Calculations on SbNbTe$_{4}$ (P-6m2) with r²SCAN (remark: doubtful: it includes the strain energy of another functional's geometry) yield a heat of formation of -0.14 eV/atom.
With PBEsol, we obtain for rock-salt LaSb (biaxially strained by -2% in the (001) plane) (remark: doubtful) an electronic DOS in a window of about ±0.2 eV centered on the Fermi energy of 0.167 states/eV per atom.
Calculations on chromium molybdenum nitride (CrMoN$_{2}$) (P6$_{3}$/mmc) with r²SCAN yield a V/N of 9.2 Å³/atom.
With PBEsol, we obtain for BaAlSiH (P3m1) a Debye temperature from elastic constants of 389.6 K.
With LDA (VWN), we obtain for magnesium beryllium selenide (MgBeSe$_{2}$) (R-3m) a hole effective mass (harmonic mean over directions) of 0.416 m0.
Calculations on a polycrystal of Cu + 0.15% Zr with 160 nm grains separated by Σ5(310) boundaries with PBE segregation energy in McLean's isotherm yield a residual solute content in the grains of 0.078 at%.
Calculations on CaCd2P2 (P-3m1) with PBEsol+D3(BJ) yield a conduction-band effective mass of 0.11 m0.
In the lab, SrCl2 (Fm-3m) shows a formation enthalpy of -828.9 kJ/mol (cubic, 298 K). With PBE+D2, we obtain for fluorite-type SrCl2 (Fm-3m) a heat of formation of -2.63 eV/atom.